crystal & space group & theory & remark & result \\
\hline
TmNiBi & F-43m & PET-OMat-S (machine-learned potential) & - & unit-cell volume (Z = 4) 265.6 Å³; volume per atom 22.13 Å³ \\
Fe$_{7}$Ni & P4/mmm, No. 123 & SevenNet-0 (machine-learned potential) & - & unit cell volume (Z = 1) 92.71 Å³; volume per atom 11.59 Å³ \\
KBeAs & Cmcm, No. 63 & HSE & - & volume of the unit cell 320.0 Å³; number of atoms in the cell 12 \\
Sr2CuTeO6 & I4/m & r²SCAN & - & cell volume V 251.4 Å³; number of formula units Z 2 \\
NaLa$_{2}$TaO$_{6}$ & P2$_{1}$/c, No. 14 & r²SCAN & - & cell volume V 277.6 Å³; number of atoms in the cell 20 \\
Cs2CoFeSe4 & C2 & r²SCAN+rVV10 & - & conventional cell volume 491.7 Å³; number of atoms in the cell 16; volume per atom 30.73 Å³ \\
VTiCN & Cm, No. 8 & GGA-PBEsol & - & cell volume (8 atoms) 72.55 Å³; volume per atom 9.068 Å³ \\
IrPt3Ni3 & R-3 & GGA-PBEsol & - & volume of the conventional unit cell (hexagonal axes) 546.7 Å³; number of atoms in the cell 42 \\
TiIrSi & P$\bar{6}$m2, No. 187 & DFT-LDA & - & conventional cell volume (3 atoms) 41.53 Å³ \\
Al$_{5}$GaP$_{3}$As$_{3}$ & Cm, No. 8 & GGA-PBEsol & - & unit cell volume 517.7 Å³; number of atoms in the cell 24 \\
Sb$_{4}$Te$_{4}$SeS & R$\bar{3}$m, No. 166 & r²SCAN+rVV10 & - & cell volume V (hexagonal axes) 919.8 Å³; number of formula units Z 3 \\
NiGaSi & R$\bar{3}$m, No. 166 & r²SCAN & - & cell volume V (hexagonal axes, 18 atoms) 248.4 Å³ \\
Pd$_{2}$Al & Pnma, No. 62 & PET-MAD (a learned potential that was trained on r²SCAN), at its own relaxed structure and not DFT's & - & volume of the conventional unit cell 172.2 Å³; number of formula units Z 4 \\
CdSnO$_{2}$ & P4mm, No. 99 & PBE+D3(BJ) & doubtful & cell volume V 68.10 Å³; number of formula units Z 1; volume per atom 17.03 Å³ \\
NbMo & R-3m & DFT-LDA & - & conventional cell volume (hexagonal axes, 6 atoms) 98.42 Å³ \\
ordered MgPd$_{5}$Al$_{0.5}$Ga$_{1.5}$ & Amm2, No. 38 & r²SCAN & - & cell volume 474.6 Å³; number of atoms in the cell 32 \\